r2SCAN+D3(BJ)-ATM gives Ba3MoO6 (C2/m) (remark: doubtful: it includes the strain energy of another functional's geometry) an E$_{form}$ of -2.83 eV/atom.
r2SCAN shifted to the HSE06 gap predicts that rocksalt CaO (Fm$\bar{3}$m) has a RI (long-wavelength limit) of 1.82, an electronic dielectric constant of 3.30, a refractive index at a wavelength of 589 nm of 1.84, a V-number of 43, a threshold energy for direct absorption of 1 per micrometer of 5.73 eV and a calculated energy difference ΔE (absorption onset minus band gap) of 0.42 eV. When it is measured, the refractive index is 1.838 (free lime in clinker) and the electronic permittivity is 3.27.
r2SCAN+rVV10 predicts that NaScCl$_4$ (Pbcn) has an energy above the convex hull of 1 meV/atom, a crystal binding energy relative to isolated atoms of 4.16 eV/atom and a crystallographic density D$_x$ of 2.35 g/cm3.
r2SCAN with HSE06 band edges predicts that the point defect V$_{\mathrm{K}}$ in K$_2$UO$_4$ (I4/mmm) (in the growth regime where the defect forms most readily) has a formation energy E$_f$ of the defect with charge +1 for a Fermi level at the top of the valence band of 1.69 eV, a formation energy E$_f$ of the defect with charge 0 for a Fermi level at the top of the valence band of 2.02 eV and a formation energy E$_f$ of the defect with charge -1 for a Fermi level at the top of the valence band of 2.72 eV.
r2SCAN meta-GGA gives the (411) Sr$_2$YCu$_2$GaO$_7$ surface (Ima2) (Sr-terminated, with Cu$_2$O$_4$ (out of Cu$_2$O$_5$) and Y$_2$O beneath and, on the other side, O-terminated, with O (out of Cu$_2$O$_5$) and Sr beneath) a mean E$_{surf}$ of 1.12 J m⁻² and a mean direction-averaged surface stress (tensile positive) of 1.3 N/m.
r2SCAN meta-GGA gives Sr$_3$Cu$_4$Zn$_4$ (C2/m) a volume-normalized absorption cross section of a small nanosphere in water (400–700 nm) of 30 μm²/μm³ and a volume-normalized absorption cross section of a small nanosphere in water (700–1350 nm) of 4.2 μm²/μm³.
mBEEF predicts that Sb substituting for P in Na2BaMgP2O8 (P-3) (12.5% Sb) has a calculated largest eigenvalue gap in the neighborhood of the Fermi level of 4.412 eV and a calculated gap between the highest occupied and lowest unoccupied levels of 4.412 eV.
r2SCAN+rVV10 gives C$_{16}$H$_{12}$F$_3$NO$_3$ (P$\bar{1}$) a closest H–N contact distance of 1.07 Å, a closest C–H contact distance of 1.08 Å, a closest C–O contact distance of 1.22 Å, a closest C–F contact distance of 1.34 Å and a shortest C–C bond length of 1.35 Å.